Computed values

Calculations on Mn2 V1 Zn1 (P4/mmm) with DFT (r2SCAN) yield a field gradient Vzz (V) of -0.44 ×10²¹ V/m², a field gradient's asymmetry (V) of 0.00, a quadrupole coupling size (V) of 0.558 MHz, a highest NQR line (V) of 0.119 MHz, a field gradient Vzz (Mn) of 0.66 ×10²¹ V/m² and a field gradient's asymmetry (Mn) of 0.32.